DFT results

r2SCAN predicts that Bi8SiF6 (P1) has a conventional cell volume of 382.3 Å³ and a number of atoms in the cell of 15.

r²SCAN+D3(BJ) predicts that Zr2In (P63/mmc) has a conventional cell volume of 132.0 Å³ and a number of atoms in the cell of 6.